HSE12s predicts that rhombohedral ZnCd6 (R-3) has a conventional cell volume (hexagonal axes, 21 atoms) of 456.2 Å³.

MACE-MPA-0 (machine-learned potential) gives tetragonal FeSbO4 (I41md) a conventional cell volume (24 atoms) of 279.3 Å³.

r2SCAN+rVV10 gives cubic Sn3LiSe4 (Pm-3m) a conventional cell volume of 196.1 Å³, a number of atoms in the cell of 8 and a volume per atom of 24.51 Å³.

r2SCAN+rVV10 gives monoclinic InMg3LiO5 (Cm) a conventional cell volume (20 atoms) of 195.4 Å³.

r2SCAN+rVV10 gives RbCaCl3 (R-3c) a conventional cell volume (hexagonal axes, Z = 6) of 889.8 Å³.

r2SCAN+rVV10 predicts that triclinic MoOBr3Cl (P1) has a conventional cell volume of 302.9 Å³ and a number of atoms in the cell of 12.

PET-OMat-S+D3(BJ) (machine-learned potential) gives rhombohedral Cu2GeCl6 (R-3) a conventional cell volume (hexagonal axes) of 572.8 Å³ and a number of formula units Z of 3.

GFN1-xTB (tight binding) gives trigonal B4P2AsSb (P3m1) a conventional cell volume (Z = 1) of 106.7 Å³.

DFT-PBE gives tetragonal NiBa3P2O (P4/mmm) a conventional cell volume of 208.2 Å³ and a number of atoms in the cell of 7.

DFT-PBEsol predicts that SrAlGaTe4 (I222) has a conventional cell volume (Z = 2) of 444.3 Å³ and a volume per atom of 31.74 Å³.

DFT-r2SCAN gives YMg9 (R-3m) a conventional cell volume (hexagonal axes, Z = 3) of 712.5 Å³ and a volume per atom of 23.75 Å³.

DFT-r2SCAN predicts that X2-Lu2SiO5 (C2/c) has a conventional cell volume of 819.2 Å³, a number of formula units Z of 8 and a volume per atom of 12.80 Å³.

r2SCAN+rVV10 predicts that CaGeTe2 (P4/mmm) has a conventional cell volume (Z = 1) of 117.5 Å³.

DFT-r2SCAN gives ThTi2H6 (R3) a conventional cell volume (hexagonal axes, Z = 6) of 486.0 Å³.

DFT-r2SCAN predicts that tetragonal FeMoLi2As2 (P-4m2) has a conventional cell volume of 95.34 Å³ and a number of atoms in the cell of 6.

DFT (LDA) predicts that MgCu2SiS4 (I-42m) has a conventional cell volume of 284.8 Å³ and a number of formula units Z of 2.

r2SCAN+D3(BJ)-ATM gives MgCdInBi (Pmmm) a conventional cell volume (4 atoms) of 99.96 Å³.

r2SCAN+U+rVV10 predicts that Mn4O3(AsO4)2 (P-1) has a conventional cell volume (17 atoms) of 189.7 Å³.

DFT-r2SCAN gives trigonal HgCd2Se3 (P3m1) a conventional cell volume of 175.2 Å³ and a number of formula units Z of 1.

DFT-PBEsol gives tetragonal NbTiPb2O6 (P4/mmm) a conventional cell volume (10 atoms) of 126.2 Å³ and a volume per atom of 12.62 Å³.

DFT-PBEsol gives orthorhombic Ga3Y2N5 (Imm2) a conventional cell volume of 252.3 Å³, a number of atoms in the cell of 20 and a volume per atom of 12.61 Å³.

DFT-PBE predicts that Cs2ClBr (P4/mmm) has a conventional cell volume (4 atoms) of 159.0 Å³ and a volume per atom of 39.75 Å³.

DFT-PBEsol gives Bi2Mo2O9 (P21/c) a conventional cell volume of 1522 Å³, a number of formula units Z of 8 and a volume per atom of 14.63 Å³.

PBE+rVV10L gives cubic ZrV (Pm-3m) a conventional cell volume (Z = 1) of 37.62 Å³ and a volume per atom of 18.81 Å³.